Calculated properties

With r2SCAN, we obtain for Sr2CrNpS6 in P21/c a S 3p-band center vs. VBM (occupied states) of -2.18 eV.
Calculations on CsAtF$_{2}$ in R$\bar{3}$m with r2SCAN yield an electron DOS mass m$_{de}$ of 0.92 m_0, an effective conduction band density of states (300 K) of 2.2e+19 per cm³, an energy separation between the two lowest conduction bands of 2.46 eV, an effective mass of holes of 3.1 m_0, a hole density-of-states effective mass of 6.2 m_0 and an effective density of states at the valence band edge at 300 K of 3.8e+20 per cm³.
Calculations on the (010) surface of MgHf3Pt2 in Pmc21 (8.0 Å film) with r2SCAN yield a density of states within about 0.2 eV of the Fermi energy of 0.852 states/eV per atom.
Calculations on the Ni-Rh-Zn compound Ni$_{2}$Rh$_{2}$Zn in C2/m with r2SCAN + SOC yield a Ni orbital magnetic moment (spin quantization axis along b) of 0.042 μ_B.
Calculations on CsAg$_{2}$Hg$_{2}$F$_{7}$ (cesium silver mercury fluoride) in I4/mmm with r2SCAN yield a g(E$_{F}$) of 0.026 per eV per atom.
With r2SCAN, we obtain for the Nb-W-Mo compound Nb$_{5}$W$_{5}$Mo$_{2}$ in C2/m a ρλ figure of merit along the worst transport axis of 10.2 ×10⁻¹⁶ Ω m².
Calculations on digadolinium carbide (Gd$_{2}$C) in R$\bar{3}$m with optB86b-vdW yield an interlayer slip barrier per unit area of 5.15 meV Å⁻² and an interlayer slip barrier (harder-to-shear interface if there are two) of 5.15 meV Å⁻².
With r2SCAN+rVV10, we obtain for AgNb$_{3}$VS$_{8}$ (silver niobium vanadium sulfide) in R3m an average net Bader charge per Ag atom of 0.41 e, an average net Bader charge per Nb atom of 1.65 e, an average net Bader charge per V atom of 1.54 e and an average net Bader charge per S atom of -0.86 e.